Computed values

When Al4 Ca2 Pd3 Pt1 (space group #115) is calculated with r2SCAN, the bare intraband plasma frequency ħω_p is 4.98 eV, the smallest principal value of unscreened ħω_p is 4.06 eV, the ħω of the lowest plasmon is 11.45 eV, the Q_LSP (−ε′/ε″) at 633 nm is 1.5, the solar absorptance of an opaque sample is 25 % and the T_lum (film thickness 10 nm) is 40 %.
When Ga3 Mg3 Zn1 (space group #12) is calculated with r2SCAN, the bare intraband plasma frequency ħω_p is 5.36 eV, the smallest principal value of unscreened ħω_p is 4.28 eV, the ħω of the lowest plasmon is 13.07 eV, the solar absorptance of an opaque sample is 31 %, the T_lum (film thickness 10 nm) is 11 % and the hyperbolic bandwidth is 0.00 eV.
We ran r2SCAN on Mg1 Pd1 Sm1 (space group #189) and found that its bare intraband plasma frequency ħω_p is 3.29 eV, its smallest principal value of unscreened ħω_p is 2.94 eV, its ħω of the lowest plasmon is 11.78 eV, its Q_LSP (−ε′/ε″) at 633 nm is 0.51, its solar absorptance of an opaque sample is 37 % and its T_lum (film thickness 10 nm) is 33 %.
When In1 La1 Pd1 Rh1 (space group #164) is calculated with r2SCAN, the bare intraband plasma frequency ħω_p is 4.12 eV, the smallest principal value of unscreened ħω_p is 3.15 eV, the ħω of the lowest plasmon is 11.06 eV, the Q_LSP (−ε′/ε″) at 633 nm is 0.18, the solar absorptance of an opaque sample is 41 % and the T_lum (film thickness 10 nm) is 32 %.
When Ag1 Ni2 Y6 (space group #71) is calculated with r2SCAN, the bare intraband plasma frequency ħω_p is 1.58 eV, the smallest principal value of unscreened ħω_p is 1.32 eV, the ħω of the lowest plasmon is 12.15 eV, the Q_LSP (−ε′/ε″) at 633 nm is 0.31, the solar absorptance of an opaque sample is 42 % and the T_lum (film thickness 10 nm) is 29 %.
We ran r2SCAN on Ga2 Ir1 La1 Ru1 (space group #119) and found that its bare intraband plasma frequency ħω_p is 2.54 eV, its ħω of the lowest plasmon is 13.79 eV, its solar absorptance of an opaque sample is 43 %, its T_lum (film thickness 10 nm) is 25 %, its hyperbolic bandwidth is 0.00 eV and its average interband contribution to Im(ε) in the 800–2500 nm range is 41.
We ran r2SCAN on C1 N3 O4 Y8 (space group #166) and found that its bare intraband plasma frequency ħω_p is 5.27 eV, its smallest principal value of unscreened ħω_p is 5.09 eV, its ħω of the lowest plasmon is 2.12 eV, its transparency window width above the plasmon energy is 0.23 eV, its Q_LSP (−ε′/ε″) at 633 nm is 1.6 and its solar absorptance of an opaque sample is 40 %.
We ran r2SCAN on Cu3 Sr4 Zn1 (space group #25) and found that its bare intraband plasma frequency ħω_p is 3.77 eV, its smallest principal value of unscreened ħω_p is 2.80 eV, its ħω of the lowest plasmon is 5.56 eV, its Q_LSP (−ε′/ε″) at 633 nm is 0.94, its solar absorptance of an opaque sample is 34 % and its T_lum (film thickness 10 nm) is 46 %.